{"compound": "Cr2RuN", "space_group": "R3m, #160", "method": "r²SCAN", "bare Drude plasma energy [eV]": 3.03, "lowest plasmon energy [eV]": 11.10, "solar absorptance of an opaque sample [%]": 37, "visible light transmittance of a 10 nm film [%]": 12, "average interband contribution to Im(ε) in the 800–2500 nm range": 52}
{"compound": "MgCd2S2Se", "space_group": "I-4m2, #119", "system": "+2.4% (001) biaxial strain", "method": "GGA-PBEsol", "calculated lowest direct bandgap [eV]": 1.339}
{"compound": "Sr2Au17", "space_group": "R-3m, #166", "method": "r²SCAN", "bare Drude plasma energy [eV]": 4.18, "minimum unscreened ħω_p over polarizations [eV]": 3.52, "plasmonic figure of merit −ε′/ε″ at 633 nm": 1.2, "solar absorptance of an opaque sample [%]": 30, "visible light transmittance of a 10 nm film [%]": 43, "width of the hyperbolic frequency range [eV]": 0.00}
{"compound": "LaPtSi", "space_group": "I41md", "method": "r2SCAN+SOC", "DOS near E_F (about ±0.2 eV) [states/eV per atom]": 0.596}
{"compound": "Fe2PdPt4Cu", "space_group": "P4mm, #99", "method": "r2SCAN + spin-orbit coupling", "anisotropy constant K [MJ/m³]": 4.84, "E_MAE [meV per magnetic atom]": 1.7, "magnetocrystalline anisotropy field μ₀H_A [T]": 15, "magnetic hardness parameter κ": 3.07, "theoretical maximum energy product [kJ/m³]": 128, "spin contribution to the magnetization [T]": 0.80}
{"compound": "Fr2NaGaF6", "space_group": "Fm-3m", "method": "mTASK", "remark": "doubtful", "hole conductivity effective mass (directional harmonic mean) [m0]": 3.888}
{"compound": "BaWO4-II", "system": "negative charge carriers (e⁻)", "method": "r2SCAN + spin-orbit coupling", "remark": "The electrons are so heavy that they may hop rather than move in bands, which the calculation assumes", "peak relaxation-time-normalized power factor at 300 K [×10¹⁰ W/(m K² s)]": 4.0}
{"compound": "MgInAlS4", "space_group": "I-4, #82", "system": "valence-band holes", "method": "r2SCAN + spin-orbit coupling", "Seebeck coefficient at 900 K and a carrier concentration of 1e+18 cm⁻³ [uV/K]": 838, "Seebeck coefficient at 900 K and a carrier concentration of 1e+19 cm⁻³ [uV/K]": 639, "Seebeck coefficient at 900 K and a carrier concentration of 1e+20 cm⁻³ [uV/K]": 441, "Seebeck coefficient at 900 K and a carrier concentration of 1e+21 cm⁻³ [uV/K]": 243}
{"compound": "YFeSbO6", "space_group": "P312", "method": "r2SCAN+U", "bulk/shear modulus ratio": 2.20, "longitudinal speed of sound [km s⁻¹]": 6.70, "transverse acoustic velocity [km s⁻¹]": 3.57, "mean sound velocity v_m [km s⁻¹]": 3.98, "Debye characteristic temperature [K]": 513, "minimum lattice thermal conductivity κ_min [W/m·K]": 1.4}
{"compound": "BaCr2As2", "space_group": "I4/mmm", "system": "(101) surface, ending in As over Cr", "method": "r²SCAN", "scalar surface stress ½ Tr f (positive if tensile) [N/m]": 0.1}
{"compound": "ZrHfMoN3", "space_group": "I4mm", "method": "MACE-MPA-0 (machine-learned potential)", "E_f [eV atom⁻¹]": -1.29}
{"compound": "ZnVO(AsO4)", "space_group": "Pnma, #62", "method": "r²SCAN", "3d orbital population per Zn atom (occupied states)": 9.9, "mean energy of the filled zinc 3d states measured from the valence band edge [eV]": -6.43, "3d orbital population per V atom (occupied states)": 3.1, "mean energy of the filled vanadium 3d states measured from the valence band edge [eV]": -2.49, "4s orbital population per As atom (occupied states)": 0.5, "mean energy of the filled arsenic 4s states measured from the valence band edge [eV]": -11.36}
{"compound": "Ag2Au8Si", "space_group": "Imm2, #44", "method": "r²SCAN", "bare Drude plasma energy [eV]": 5.03, "minimum unscreened ħω_p over polarizations [eV]": 3.52, "plasmonic figure of merit −ε′/ε″ at 633 nm": 1.4, "solar absorptance of an opaque sample [%]": 26, "visible light transmittance of a 10 nm film [%]": 35, "width of the hyperbolic frequency range [eV]": 0.00}
{"compound": "BaV12S16", "space_group": "Cm, #8", "method": "r²SCAN", "energy above the ground-state hull [meV atom⁻¹]": 7, "cohesive energy of the solid [eV atom⁻¹]": 5.01, "density [g/cm3]": 4.00}
{"compound": "ZrAgSn", "space_group": "Pnma, #62", "method": "r²SCAN", "CIELAB lightness": 74, "color coordinate a*": 0.00, "CIE 1976 b* coordinate": -1, "C* (CIELAB color)": 1}
{"compound": "HfSnS4", "space_group": "I-4, #82", "method": "r²SCAN", "calculated lowest direct bandgap [eV]": 2.072}
{"compound": "ordered CdTe0.5Se0.25S0.25", "space_group": "I-42m, #121", "system": "Te vacancy (V_Te)", "method": "r2SCAN+rVV10 with HSE06 band edges", "remark": "further charges may be stable", "ZPL energy for electron capture by the +1 charge state [eV]": 0.99, "average phonon energy for electron capture in charge state +1 [meV]": 12, "classical energy barrier to non-radiative electron capture by the defect in charge state +1 [eV]": 0.01}
{"compound": "CsBeAuS2", "space_group": "Cmme, #67", "method": "r2SCAN + spin-orbit coupling", "r2SCAN+SOC band gap [eV]": 1.42}
{"compound": "barium tetragermanate-type BaSi4O9", "space_group": "P321, #150", "system": "Tb substitutional on Ba (Tb_Ba)", "method": "r2SCAN with HSE06 band edges", "no-phonon line energy for hole trapping by the defect in charge state 0 [eV]": 4.68, "lattice reorganization energy λ (h⁺ capture, initial q = 0) [eV]": 0.84, "average vibrational quantum for hole capture by a center of charge 0 [meV]": 70, "classical barrier for nonradiative hole capture in charge state 0 [eV]": 4.42, "PL band maximum ħω_max for radiative capture of a VBM hole in charge state 0 [eV]": 3.84, "PL FWHM (300 K, hole capture, initial charge 0) [eV]": 0.61}
{"compound": "B20 CoSi", "space_group": "P213", "system": "electrons", "method": "r2SCAN + spin-orbit coupling", "remark": "The undoped crystal's own electrons and holes change the coefficient by 10 μV/K or more up to 10²⁰ per cm³ at 300 K, up to 10²¹ at 600 K and up to 10²¹ at 900 K, and the second set's often at heavier doping and lower temperature too. Those values, of which some even have their sign reversed, hang on the overlap, and on giving electrons and holes the same relaxation time. HSE06 gives these bands no gap", "Seebeck coefficient at 300 K and a carrier concentration of 1e+18 cm⁻³ [uV/K]": 10, "Seebeck coefficient at 300 K and a carrier concentration of 1e+19 cm⁻³ [uV/K]": 9, "Seebeck coefficient at 300 K and a carrier concentration of 1e+20 cm⁻³ [uV/K]": -1, "Seebeck coefficient at 300 K and a carrier concentration of 1e+21 cm⁻³ [uV/K]": -44}
{"compound": "Sr2InTaO6", "space_group": "C2/m, #12", "system": "Sr vacancy (V_Sr), growth conditions giving the lowest defect formation energy", "method": "r2SCAN with HSE06 band edges", "remark": "further charges may be stable", "E_f(q = +4, E_F = E_VBM) [eV]": 2.20, "E_f(q = +2, E_F = E_VBM) [eV]": 2.01, "E_f(q = 0, E_F = E_VBM) [eV]": 4.37, "E_f(q = -1, E_F = E_VBM) [eV]": 4.79, "E_f(q = -2, E_F = E_VBM) [eV]": 5.92}
{"compound": "BiMnIrO6", "space_group": "P42nm, #102", "method": "r2SCAN+U", "E_f [eV atom⁻¹]": -1.28}
{"compound": "Zr7TiN8", "space_group": "P4/mmm", "system": "Nb substituting for Zr (site 2 of 3), 1 in 14", "method": "GGA-PBEsol", "DOS near E_F (about ±0.4 eV) [states/eV per atom]": 0.338}
{"compound": "Ge45S55 glass", "method": "r2SCAN+rVV10", "remark": "a learned potential made the glass", "average Z*(Ge) [e]": 2.33, "average Z*(S) [e]": -1.90}